First-principles data

Sc₅Co₂Ge (space group I4/mcm, #140)
functional: DFT-r2SCAN
electronic density of states at the Fermi level N(EF): 0.77 per eV per atom

NaUO₃ (space group Pm-3m, #221)
functional: DFT-PBEsol
νH: 0.310
longitudinal wave speed cL in a polycrystal: 5.810 km s⁻¹
speed of sound (shear waves, polycrystal): 3.047 km s⁻¹
elastic-constant Debye temperature TD: 407.8 K

La₄ScZn₅ (space group P4/mmm, #123)
functional: DFT-r2SCAN
net spin moment: 0.1 μB per atom

K₂Li₂PtO₄ (space group C2/m, #12)
functional: r2SCAN+D3(BJ)-ATM
lowest zone-centre optic mode frequency (negative when imaginary): 95.30 cm^-1
orientationally averaged electronic relative permittivity εr,∞: 4.121
n_avg (long-wavelength limit, mean over directions): 2.030

PbY5Te4 (space group I4/m)
functional: r2SCAN+rVV10
interband part of Im ε(ω) at a photon energy of 3 eV: 6.3
interband part of Im ε(ω) at a photon energy of 5 eV: 8.2

NaCo₂PtGeO₈ (space group C2/m, #12)
functional: DFT-r2SCAN
remark: the magnetic order is undecided
net spin moment: 0.1 μB per atom

4H-SnSe₂
functional: r2SCAN and r2SCAN+rVV10
remark: signs depend on the cell's orientation
ionic contribution to the electro-optic coefficient r51: 0.14 pm/V
ionic contribution to the electro-optic coefficient r13: 0.12 pm/V
ionic contribution to the electro-optic coefficient r33: 0.28 pm/V

BaNi₅P₃ (space group Cmcm, #63)
functional: DFT-r2SCAN
interband part of Im ε(ω) at a photon energy of 3 eV: 7.7
interband part of Im ε(ω) at a photon energy of 5 eV: 6.4